* LaBeH5 (space group Imm2): r2SCAN energy above hull 10 meV/atom, cohesive energy 3.20 eV/atom, states at Fermi level 0.04 per eV per atom, unenhanced Sommerfeld coefficient 0.63 mJ/(mol K²), density 4.22 g/cm³